When Mo5Cr11 (Pm) is calculated with DFT (LDA), the cell volume is 196.3 Å³ and the number of atoms in the cell is 16.
We ran hybrid DFT (HSE06) on LiThNSe (R-3m) and found that its cell volume (hexagonal axes, Z = 6) is 454.2 Å³.
We ran DFT (r2SCAN) on Sr3MgH8 (P63mc) and found that its cell volume (Z = 2) is 306.5 Å³.
We ran DFT-PBEsol on ordered Cd0.2Mg0.4Zn0.4S0.2Te0.8 (Cm) and found that its cell volume (20 atoms) is 582.2 Å³ and its volume per atom is 29.11 Å³.
When CuCoAl2 (Fm-3m) is calculated with DFT (r2SCAN), the cell volume is 193.7 Å³, the number of formula units Z is 4 and the volume per atom is 12.11 Å³.
When NaY(SeO3)2 (R3) is calculated with r2SCAN+rVV10, the cell volume (hexagonal axes, 30 atoms) is 442.8 Å³.
We ran hybrid DFT (HSE06) on Mg3SeS2 (P-3m1) and found that its cell volume is 110.8 Å³, its number of formula units Z is 1 and its volume per atom is 18.46 Å³.
We ran PBE+D3(BJ) on InTaS2Se2 (Pm) and found that its cell volume (Z = 1) is 140.2 Å³.
When Ca2WTeO8 (I-4) is calculated with DFT (r2SCAN), the cell volume (24 atoms) is 314.7 Å³.
We ran DFT-PBEsol on PdSe2F (C2221) and found that its cell volume (Z = 4) is 295.2 Å³.
When sodium hexafluoroarsenate(V) (R-3) is calculated with DFT (LDA), the cell volume (hexagonal axes, Z = 3) is 290.5 Å³.
When ordered CdGa0.5Al0.5SbTe (Pm) is calculated with r2SCAN+rVV10, the cell volume (8 atoms) is 251.5 Å³ and the volume per atom is 31.44 Å³.